* Pd2Ca13 [P-1, triclinic]: r2SCAN energy above the ground-state hull 15 meV per atom, atomization energy per atom 2.56 eV/atom, total density of states (TDOS) at EF 0.93 per eV per atom, unrenormalized Sommerfeld coefficient γ0 32.9 mJ/(mol K²), mass per unit volume 2.09 g/cc
* Ni9VY2 [P4/mmm, tetragonal]: r2SCAN energy above the ground-state hull 136 meV per atom, atomization energy per atom 4.74 eV/atom, total density of states (TDOS) at EF 0.32 per eV per atom, unrenormalized Sommerfeld coefficient γ0 9.1 mJ/(mol K²), mass per unit volume 8.13 g/cc
* BaNiCuSi [P-3m1]: r2SCAN energy above the ground-state hull 36 meV per atom, atomization energy per atom 4.18 eV/atom, total density of states (TDOS) at EF 0.39 per eV per atom, unrenormalized Sommerfeld coefficient γ0 3.68 mJ/(mol K²), mass per unit volume 5.84 g/cc
* Ga2Ir2Mg [P4/mbm, tetragonal]: r2SCAN energy above the ground-state hull 33 meV per atom, atomization energy per atom 4.83 eV/atom, total density of states (TDOS) at EF 0.22 per eV per atom, unrenormalized Sommerfeld coefficient γ0 2.60 mJ/(mol K²), mass per unit volume 11.92 g/cc, E_form (SOC) -0.475 eV/atom
* BiMn2Sc6 [Immm, orthorhombic]: r2SCAN energy above the ground-state hull 84 meV per atom, atomization energy per atom 3.86 eV/atom, total density of states (TDOS) at EF 0.51 per eV per atom, unrenormalized Sommerfeld coefficient γ0 10.89 mJ/(mol K²), mass per unit volume 4.88 g/cc, E_form (SOC) -0.187 eV/atom
* Pu2PaLi3Te6 [C2/m, monoclinic]: r2SCAN+rVV10 energy above the ground-state hull 25 meV per atom, atomization energy per atom 4.09 eV/atom, total density of states (TDOS) at EF 0.81 per eV per atom, unrenormalized Sommerfeld coefficient γ0 22.9 mJ/(mol K²), mass per unit volume 7.00 g/cc, E_form (SOC) -1.213 eV/atom
* La2GeSb4 [P-4m2, tetragonal]: r2SCAN+rVV10 energy above the ground-state hull 119 meV per atom, atomization energy per atom 4.16 eV/atom, total density of states (TDOS) at EF 0.34 per eV per atom, unrenormalized Sommerfeld coefficient γ0 5.53 mJ/(mol K²), mass per unit volume 6.59 g/cc, E_form (SOC) -0.778 eV/atom
* OsDyB4 [Pbam, orthorhombic]: r2SCAN (remark: 4f levels left out) energy above the ground-state hull 0.0 meV per atom, total density of states (TDOS) at EF 0.13 per eV per atom, unrenormalized Sommerfeld coefficient γ0 1.92 mJ/(mol K²), mass per unit volume 10.77 g/cc, E_form (SOC) -0.646 eV/atom
* Fe7Y3B2 [P6_3/mmc, hexagonal]: r2SCAN energy above the ground-state hull 51 meV per atom, atomization energy per atom 4.91 eV/atom, total density of states (TDOS) at EF 0.42 per eV per atom, unrenormalized Sommerfeld coefficient γ0 11.8 mJ/(mol K²), mass per unit volume 6.67 g/cc
* AuCuPd2 [P4/mmm, tetragonal]: r2SCAN energy above the ground-state hull 20 meV per atom, atomization energy per atom 3.98 eV/atom, total density of states (TDOS) at EF 0.57 per eV per atom, unrenormalized Sommerfeld coefficient γ0 5.40 mJ/(mol K²), mass per unit volume 13.28 g/cc, E_form (SOC) -0.105 eV/atom
* HfFe2Al5 [I4/mmm]: r2SCAN energy above the ground-state hull 70 meV per atom, atomization energy per atom 4.52 eV/atom, total density of states (TDOS) at EF 0.48 per eV per atom, unrenormalized Sommerfeld coefficient γ0 9.12 mJ/(mol K²), mass per unit volume 5.99 g/cc, E_form (SOC) -0.313 eV/atom
* Ga3In2NiY3 [P-62m, hexagonal]: r2SCAN energy above the ground-state hull 113 meV per atom, atomization energy per atom 3.97 eV/atom, total density of states (TDOS) at EF 0.38 per eV per atom, unrenormalized Sommerfeld coefficient γ0 7.92 mJ/(mol K²), mass per unit volume 6.66 g/cc
* CoFeHf6 [Amm2, orthorhombic]: r2SCAN energy above the ground-state hull 65 meV per atom, atomization energy per atom 6.03 eV/atom, total density of states (TDOS) at EF 0.75 per eV per atom, unrenormalized Sommerfeld coefficient γ0 14.16 mJ/(mol K²), mass per unit volume 12.79 g/cc, E_form (SOC) -0.093 eV/atom
* In4CuNi [I4/mcm, tetragonal]: r2SCAN energy above the ground-state hull 63 meV per atom, atomization energy per atom 3.10 eV/atom, total density of states (TDOS) at EF 0.36 per eV per atom, unrenormalized Sommerfeld coefficient γ0 5.10 mJ/(mol K²), mass per unit volume 8.33 g/cc
* Pd5Si [Cm, monoclinic]: r2SCAN energy above the ground-state hull 63 meV per atom, atomization energy per atom 4.55 eV/atom, total density of states (TDOS) at EF 0.51 per eV per atom, unrenormalized Sommerfeld coefficient γ0 7.26 mJ/(mol K²), mass per unit volume 10.61 g/cc [lab value: Pd5Si (monoclinic, P21): density 10.76 g/cm³ (calculated from X-ray cell)]
* Sn4AlPt15 [P4/mmm, tetragonal]: r2SCAN energy above the ground-state hull 0.0 meV per atom, atomization energy per atom 5.55 eV/atom, total density of states (TDOS) at EF 0.31 per eV per atom, unrenormalized Sommerfeld coefficient γ0 14.8 mJ/(mol K²), mass per unit volume 17.8 g/cc, E_form (SOC) -0.425 eV/atom
* CuGeSe3 [C2/m]: r2SCAN+rVV10 energy above the ground-state hull 62 meV per atom, atomization energy per atom 3.48 eV/atom, total density of states (TDOS) at EF 0.42 per eV per atom, unrenormalized Sommerfeld coefficient γ0 4.90 mJ/(mol K²), mass per unit volume 5.40 g/cc
* Os3Be17 [Im-3]: r2SCAN energy above the ground-state hull 0.0 meV per atom, atomization energy per atom 4.73 eV/atom, total density of states (TDOS) at EF 0.13 per eV per atom, unrenormalized Sommerfeld coefficient γ0 6.2 mJ/(mol K²), mass per unit volume 6.64 g/cc, E_form (SOC) -0.282 eV/atom [lab value: density 6.586 g/cm³ (X-ray density)]
* U4FeGa12 [Im-3m]: r2SCAN energy above the ground-state hull 0.0 meV per atom, atomization energy per atom 3.95 eV/atom, total density of states (TDOS) at EF 0.41 per eV per atom, unrenormalized Sommerfeld coefficient γ0 16.7 mJ/(mol K²), mass per unit volume 9.71 g/cc, E_form (SOC) -0.389 eV/atom
* PdRhSr6 [C2/m, monoclinic]: r2SCAN+rVV10 energy above the ground-state hull 20 meV per atom, atomization energy per atom 2.98 eV/atom, total density of states (TDOS) at EF 0.56 per eV per atom, unrenormalized Sommerfeld coefficient γ0 10.48 mJ/(mol K²), mass per unit volume 3.67 g/cc
* PdMnSr4O8 [Cmmm, orthorhombic]: r2SCAN+U energy above the ground-state hull 22 meV per atom, total density of states (TDOS) at EF 0.12 per eV per atom, unrenormalized Sommerfeld coefficient γ0 3.9 mJ/(mol K²), mass per unit volume 5.69 g/cc
* ZrPu3Na4S8 [R-3m, rhombohedral]: r2SCAN energy above the ground-state hull 15 meV per atom, atomization energy per atom 4.59 eV/atom, total density of states (TDOS) at EF 0.51 per eV per atom, unrenormalized Sommerfeld coefficient γ0 19.2 mJ/(mol K²), mass per unit volume 5.30 g/cc, E_form (SOC) -1.860 eV/atom
* PdV6As [Pm-3, cubic]: r2SCAN energy above the ground-state hull 54 meV per atom, atomization energy per atom 4.67 eV/atom, total density of states (TDOS) at EF 0.92 per eV per atom, unrenormalized Sommerfeld coefficient γ0 17.28 mJ/(mol K²), mass per unit volume 7.51 g/cc
* ZrTa2C2 [Immm]: r2SCAN energy above the ground-state hull 50 meV per atom, atomization energy per atom 8.14 eV/atom, total density of states (TDOS) at EF 0.29 per eV per atom, unrenormalized Sommerfeld coefficient γ0 3.45 mJ/(mol K²), mass per unit volume 11.36 g/cc, E_form (SOC) -0.772 eV/atom
* AuGeTe [P3m1]: r2SCAN energy above the ground-state hull 113 meV per atom, atomization energy per atom 3.15 eV/atom, total density of states (TDOS) at EF 0.38 per eV per atom, unrenormalized Sommerfeld coefficient γ0 2.73 mJ/(mol K²), mass per unit volume 9.67 g/cc, E_form (SOC) 0.041 eV/atom
* ordered Zr0.75Ti0.25Au [P4mm, tetragonal]: r2SCAN energy above the ground-state hull 41 meV per atom, atomization energy per atom 4.98 eV/atom, total density of states (TDOS) at EF 0.52 per eV per atom, unrenormalized Sommerfeld coefficient γ0 2.48 mJ/(mol K²), mass per unit volume 12 g/cc, E_form (SOC) -0.571 eV/atom
* Y2AuAl [P4/mmm]: r2SCAN energy above the ground-state hull 88 meV per atom, atomization energy per atom 4.45 eV/atom, total density of states (TDOS) at EF 0.64 per eV per atom, unrenormalized Sommerfeld coefficient γ0 6.08 mJ/(mol K²), mass per unit volume 7.08 g/cc, E_form (SOC) -0.646 eV/atom
* ZnRh9Mo2 [P4/mmm, tetragonal]: r2SCAN energy above the ground-state hull 11 meV per atom, atomization energy per atom 5.38 eV/atom, total density of states (TDOS) at EF 0.69 per eV per atom, unrenormalized Sommerfeld coefficient γ0 19.6 mJ/(mol K²), mass per unit volume 11.75 g/cc
* BiSnAu2 [Pm, monoclinic]: r2SCAN energy above the ground-state hull 44 meV per atom, atomization energy per atom 3.13 eV/atom, total density of states (TDOS) at EF 0.43 per eV per atom, unrenormalized Sommerfeld coefficient γ0 4.08 mJ/(mol K²), mass per unit volume 12.81 g/cc, E_form (SOC) 0.002 eV/atom
* CrRhPt2 [I-4m2]: r2SCAN energy above the ground-state hull 53 meV per atom, atomization energy per atom 5.33 eV/atom, total density of states (TDOS) at EF 1.06 per eV per atom, unrenormalized Sommerfeld coefficient γ0 10.00 mJ/(mol K²), mass per unit volume 15.71 g/cc, E_form (SOC) -0.255 eV/atom
* LaMoGe3 [P63/mmc]: r2SCAN energy above the ground-state hull 10 meV per atom, atomization energy per atom 4.75 eV/atom, total density of states (TDOS) at EF 0.32 per eV per atom, unrenormalized Sommerfeld coefficient γ0 3.75 mJ/(mol K²), mass per unit volume 7.57 g/cc
* Na11Li5Ba14N6 [F-43m]: r2SCAN energy above the ground-state hull 31 meV per atom, atomization energy per atom 2.44 eV/atom, total density of states (TDOS) at EF 0.46 per eV per atom, unrenormalized Sommerfeld coefficient γ0 39.2 mJ/(mol K²), mass per unit volume 2.68 g/cc